| crystal | symmetry | system | functional | remark | result |
|---|---|---|---|---|---|
| Zr–Nb–La–O glass (16.4 at.% Zr, 9.8 at.% Nb, 6.6 at.% La and 67.2 at.% O) | - | - | r²SCAN+rVV10 | a learned potential made the glass | density 5.46 g/cm³ |
| tetragonal LiNaRb2Se2 | P-4m2, no. 115 | - | DFT-PBEsol | - | density 3.506 g/cm³; mean distance to the nearest neighbour 3.034 Å; lattice constant a 4.720 Å; lattice constant c 7.628 Å; mean distance from the Rb site to its 9 nearest neighbours 3.517 Å |
| orthorhombic Mo4Ta2C3N3 | Amm2, no. 38 | - | DFT-r2SCAN | - | density 10.92 g/cm³; energy above competing phases 7 meV/atom; cohesive energy 6.95 eV/atom; states at Fermi level 0.13 per eV per atom |
| monoclinic ZnAg2SiS2Te2 | C2, no. 5 | - | DFT-HSE06 | - | density 5.118 g/cm³; mean distance to the nearest neighbour 2.393 Å; lattice constant a 8.049 Å; lattice constant b 12.49 Å; lattice constant c 8.116 Å; β of the conventional cell 90.49 ° |
| orthorhombic OsTh2S | Cmcm, no. 63 | - | DFT-r2SCAN | - | density 12.03 g/cm³; energy above competing phases 70 meV/atom; cohesive energy 6.90 eV/atom; states at Fermi level 0.71 per eV per atom |
| tetragonal U2BaO7 | I4/mmm, no. 139 | - | r²SCAN+U | - | density 8.09 g/cm³; energy above competing phases 148 meV/atom |
| tetragonal Pb2IClF2 | P4/nmm, no. 129 | - | r²SCAN+rVV10 | - | density 7.33 g/cm³; energy above competing phases 2 meV/atom; cohesive energy 3.68 eV/atom |
| HgSb2 | Cmcm | - | r²SCAN+rVV10 | - | density 8.61 g/cm³ |
| SbSeS glass (atomic ratio Sb:Se:S = 22:24.2:53.8) | - | - | a learned potential | the network and its density may be an artifact of the potential | density 3.771 g/cm³; number density 35.973 atoms/nm³ |
| ZnHf2Se4 | Fd-3m | - | DFT-r2SCAN | - | density 7.55 g/cm³; energy above competing phases 121 meV/atom; cohesive energy 4.69 eV/atom; states at Fermi level 0.54 per eV per atom |
| orthorhombic Zn3Mn2V5 | Pmm2, no. 25 | - | DFT-r2SCAN | - | density 6.87 g/cm³; energy above competing phases 30 meV/atom; cohesive energy 3.54 eV/atom; states at Fermi level 0.54 per eV per atom |
| orthorhombic FeMn3 | Pmmm, no. 47 | - | DFT-r2SCAN | - | density 6.92 g/cm³; energy above competing phases 40 meV/atom; cohesive energy 3.55 eV/atom; states at Fermi level 0.66 per eV per atom |
| FrWCl7 | P-1 | no spin | DFT-r2SCAN | - | density 3.90 g/cm³; states at Fermi level 0.391 per eV per atom |
| AlSe | P63/mmc | - | r²SCAN+rVV10 | - | density 3.51 g/cm³; cohesive energy 4.04 eV/atom |
| orthorhombic NbZrLa2Ge2 | Immm, no. 71 | - | DFT-r2SCAN | - | density 6.842 g/cm³; mean distance to the nearest neighbour 2.919 Å; lattice constant a 3.973 Å; lattice constant b 4.323 Å; lattice constant c 17.16 Å; mean distance from the Nb site to its 8 nearest neighbours 2.864 Å |
| MoVB4 | Immm | - | DFT-r2SCAN | - | density 6.363 g/cm³; mean distance to the nearest neighbour 1.939 Å; lattice constant a 3.024 Å; lattice constant b 5.248 Å; lattice constant c 6.253 Å; mean distance from the Mo site to its 12 nearest neighbours 2.351 Å |
| SbGaS2Se | Cmc21 | - | r²SCAN+D3(BJ) | - | density 4.411 g/cm³; mean distance to the nearest neighbour 2.371 Å; lattice constant a 3.893 Å; lattice constant b 21.24 Å; lattice constant c 6.094 Å; mean distance from the Sb site to its 6 nearest neighbours 2.806 Å |
| monoclinic BiRh2Fe2Ba2As3 | C2, no. 5 | - | DFT-r2SCAN | - | density 7.753 g/cm³; mean distance to the nearest neighbour 2.605 Å; lattice constant a 5.779 Å; lattice constant b 13.14 Å; lattice constant c 5.785 Å; β of the conventional cell 90.58 ° |
| trigonal CaGe3Si4 | P-3m1, no. 164 | - | DFT-r2SCAN | - | density 3.56 g/cm³; energy above competing phases 37 meV/atom; cohesive energy 4.22 eV/atom |
| GaCr4S8 | F-43m | - | DFT-r2SCAN | - | density 3.68 g/cm³ |
| VMoF8 | P21/c | - | r²SCAN+U+rVV10 | - | density 3.91 g/cm³; energy above competing phases 47 meV/atom |
| orthorhombic Bi4Sc4Ca3 | Immm, no. 71 | - | DFT-r2SCAN | - | density 5.90 g/cm³; energy above competing phases 125 meV/atom; cohesive energy 3.58 eV/atom; states at Fermi level 0.47 per eV per atom |
| tetragonal AgZrSc4 | P4/mmm, no. 123 | - | DFT-r2SCAN | - | density 4.56 g/cm³ |
| tetragonal MoNb2Si | P42/nbc, no. 133 | spin-paired calculation | DFT-r2SCAN | - | density 7.91 g/cm³; cohesive energy 6.21 eV/atom; states at Fermi level 0.519 per eV per atom |